First-principles data

MACE-MPA-0 (machine-learned potential) run on CsRb₂MgBr₅ (cesium rubidium magnesium bromide) in Immm finished: unit cell volume (Z = 2) = 704.9 Å³